Calculated properties

compound & space group & expt. & method & result \\
\hline
BaGd2S4 & Pnma & - & hybrid DFT (HSE06) & high-frequency dielectric constant 5.41; optical index n 2.33; birefringence Δn 0.065; below-bandgap Fresnel reflectance 0.159; optical polarizability 25.9 Å³ per formula unit \\
Sr3Fe2O5Cl2 & I4/mmm & - & r2SCAN+U and HSE06 & high-frequency dielectric constant 4.08; ionic dielectric constant 14.3; optical index n 2.02; birefringence Δn 0.106; below-bandgap Fresnel reflectance 0.114; optical polarizability 22.6 Å³ per formula unit \\
Cu2MgGeSe4 & I-42m & - & DFT (r2SCAN) & high-frequency dielectric constant 9.51; ionic dielectric constant 2.06; optical index n 3.08; birefringence Δn 0.239; below-bandgap Fresnel reflectance 0.260; optical polarizability 31.9 Å³ per formula unit \\
MgCoMnO4 & P2/m & - & r2SCAN+U and HSE06 & high-frequency dielectric constant 4.46; ionic dielectric constant 6.13; optical index n 2.11; birefringence Δn 0.551; below-bandgap Fresnel reflectance 0.128; optical polarizability 9.37 Å³ per formula unit \\
Li2MnBr4 & Cmmm & - & r2SCAN+U and HSE06 & high-frequency dielectric constant 3.35; ionic dielectric constant 7.50; optical index n 1.83; birefringence Δn 0.064; below-bandgap Fresnel reflectance 0.086; optical polarizability 17.6 Å³ per formula unit \\
MnBPO & Pmc21 & - & r2SCAN+U and HSE06 & high-frequency dielectric constant 7.58; ionic dielectric constant 7.99; optical index n 2.75; birefringence Δn 0.084; below-bandgap Fresnel reflectance 0.218; optical polarizability 8.38 Å³ per formula unit \\
ZnInAlO4 & Cmcm & - & hybrid DFT (HSE06) & high-frequency dielectric constant 3.50; optical index n 1.87; birefringence Δn 0.032; below-bandgap Fresnel reflectance 0.092; optical polarizability 8.74 Å³ per formula unit \\
InSiO3 & P-31m & - & hybrid DFT (HSE06) & high-frequency dielectric constant 3.43; optical index n 1.85; birefringence Δn 0.169; below-bandgap Fresnel reflectance 0.089; optical polarizability 7.13 Å³ per formula unit \\
SrBiO2Br & Cmcm & - & DFT (r2SCAN) & high-frequency dielectric constant 4.09; ionic dielectric constant 8.85; optical index n 2.02; birefringence Δn 0.156; below-bandgap Fresnel reflectance 0.114; optical polarizability 12.9 Å³ per formula unit \\
Ag2HgGeTeS3 & Cm & - & r2SCAN and r2SCAN+rVV10 & high-frequency dielectric constant 9.04; ionic dielectric constant 6.18; optical index n 3.01; birefringence Δn 0.073; below-bandgap Fresnel reflectance 0.251; optical polarizability 33.9 Å³ per formula unit \\
BaGa2GeSe6 & P1 & - & hybrid DFT (HSE06) & high-frequency dielectric constant 6.36; optical index n 2.52; birefringence Δn 0.102; below-bandgap Fresnel reflectance 0.187; optical polarizability 40.6 Å³ per formula unit \\
C12H6Li2O4 & P21/c & - & hybrid DFT (HSE06) & high-frequency dielectric constant 3.09; optical index n 1.76; birefringence Δn 0.435; below-bandgap Fresnel reflectance 0.076; optical polarizability 21.9 Å³ per formula unit \\
α-V2O5 & - & electronic permittivity = 4, refractive index = 2.42 & r2SCAN and r2SCAN+rVV10 & high-frequency dielectric constant 5.26; ionic dielectric constant 12.9; optical index n 2.29; birefringence Δn 0.507; below-bandgap Fresnel reflectance 0.154; optical polarizability 12.1 Å³ per formula unit \\
CsMnBi & P4/nmm & - & hybrid DFT (HSE06) & high-frequency dielectric constant 8.20; optical index n 2.86; birefringence Δn 0.561; below-bandgap Fresnel reflectance 0.233; optical polarizability 17.8 Å³ per formula unit \\
ZnGaON & Pmc21 & - & hybrid DFT (HSE06) & high-frequency dielectric constant 4.49; optical index n 2.12; birefringence Δn 0.024; below-bandgap Fresnel reflectance 0.129; optical polarizability 5.98 Å³ per formula unit \\
KCoAu3(CN)6 & P312 & - & r2SCAN and HSE06 & high-frequency dielectric constant 3.34; ionic dielectric constant 1.10; optical index n 1.83; birefringence Δn 0.001; below-bandgap Fresnel reflectance 0.086; optical polarizability 32.6 Å³ per formula unit \\